First-principles data

r²SCAN gives Pd2AgTl (P4/mmm) an average net Bader charge per Pd atom of -0.22 e, an average net Bader charge per Ag atom of 0.07 e and an average net Bader charge per Tl atom of 0.37 e.
r²SCAN gives Ge2 Ir1 Pu1 Rh1 (I-4m2) an average net Bader charge per Pu atom of 1.46 e, an average net Bader charge per Rh atom of -0.55 e, an average net Bader charge per Ir atom of -0.94 e and an average net Bader charge per Ge atom of 0.02 e.